{"compound": "monoclinic Sb4SSe2Te3", "space_group": "Cm", "method": "PET-OMat-S+D3(BJ) (machine-learned potential)", "cell volume V [Å³]": 571.0, "number of formula units Z": 2, "volume per atom [Å³]": 28.55}
{"compound": "trigonal Cu4Ir3Ta3", "space_group": "P3m1", "method": "DFT-PBEsol", "volume of the unit cell (Z = 1) [Å³]": 143.4}
{"compound": "orthorhombic AlCo2Ca2C", "space_group": "Immm", "method": "DFT (r2SCAN)", "unit cell volume [Å³]": 214.1, "number of atoms in the cell": 12, "volume per atom [Å³]": 17.84}
{"compound": "tetragonal In3Ru", "space_group": "P4_2/mnm", "method": "HISS", "unit cell volume (Z = 4) [Å³]": 351.7}
{"compound": "NaLiMo2S4", "space_group": "P-1", "method": "DFT (r2SCAN)", "cell volume V (16 atoms) [Å³]": 264.6}
{"compound": "orthorhombic PdCo3", "space_group": "Pmmn", "method": "EAM (force field)", "unit cell volume (Z = 2) [Å³]": 97.31}
{"compound": "orthorhombic ordered Zr0.5Ti0.5TaNb2Ge2", "space_group": "Pmm2", "method": "MACE-MPA-0 (machine-learned potential)", "unit cell volume (12 atoms) [Å³]": 210.6}
{"compound": "rhombohedral Co3Ge2", "space_group": "R-3m", "method": "DFT-PBEsol", "unit-cell volume (hexagonal axes, 30 atoms) [Å³]": 372.1}
{"compound": "tetragonal AlGa2Ag3Se6", "space_group": "I-4", "method": "DFT-PBEsol", "cell volume V (48 atoms) [Å³]": 1163}
{"compound": "CdAlInO4", "space_group": "Imma", "method": "r2SCAN+D3(BJ)", "unit-cell volume (Z = 4) [Å³]": 335.2, "volume per atom [Å³]": 11.97}
{"compound": "monoclinic ordered Ta0.5Nb0.5Sb", "space_group": "C2/m", "method": "r2SCAN+rVV10", "conventional cell volume (48 atoms) [Å³]": 1023}
{"compound": "rhombohedral AuAg3S2", "space_group": "R-3m", "method": "DFT-PBEsol", "unit cell volume (hexagonal axes) [Å³]": 442.7, "number of atoms in the cell": 18}
{"compound": "VCrGaN", "space_group": "P63mc", "method": "DFT (r2SCAN)", "volume of the conventional unit cell (8 atoms) [Å³]": 93.68}
{"compound": "monoclinic ordered Sn3.5Ge0.5Si3C", "space_group": "Pm", "method": "SevenNet-l3i5 (machine-learned potential)", "conventional cell volume [Å³]": 387.5, "number of atoms in the cell": 16}
{"compound": "orthorhombic TiHfPbSrO6", "space_group": "Pmm2", "method": "DFT-PBEsol", "unit cell volume (Z = 1) [Å³]": 130.8}
{"compound": "MgCd2SSe2", "space_group": "Immm", "method": "PET-OMat-S (machine-learned potential)", "unit-cell volume [Å³]": 263.0, "number of atoms in the cell": 12, "volume per atom [Å³]": 21.92}
{"compound": "orthorhombic ZnCa6Li2", "space_group": "Fmmm", "method": "DFT (r2SCAN)", "unit cell volume [Å³]": 1206, "number of atoms in the cell": 36}
{"compound": "trigonal HgPb2SeTe2", "space_group": "P-3m1", "method": "PET-OMat-S (machine-learned potential)", "cell volume V [Å³]": 188.7, "number of atoms in the cell": 6}
{"compound": "tetragonal ordered Fe3Al0.5Ga0.5Si2", "space_group": "I4/mmm", "method": "HSEsol", "cell volume (24 atoms) [Å³]": 244.6, "volume per atom [Å³]": 10.19}
{"compound": "cubic AlTlCs2H6", "space_group": "Fm-3m", "method": "hybrid DFT (HSE06)", "cell volume (Z = 4) [Å³]": 695.2}
{"compound": "monoclinic NpLiICl4", "space_group": "C2/m", "method": "r2SCAN+rVV10", "unit cell volume [Å³]": 839.7, "number of atoms in the cell": 28}
{"compound": "rhombohedral Pd2Te3", "space_group": "R-3c", "method": "r2SCAN+rVV10", "unit cell volume (hexagonal axes, Z = 6) [Å³]": 736.8}
{"compound": "tetragonal Hg5S3Te2", "space_group": "I-4m2", "method": "MACE-MPA-0 (machine-learned potential)", "unit cell volume [Å³]": 617.4, "number of formula units Z": 2, "volume per atom [Å³]": 30.87}
{"compound": "stibnite Sb2S3", "space_group": "Pnma", "method": "revPBE+D3", "unit cell volume [Å³]": 451.0, "number of atoms in the cell": 20}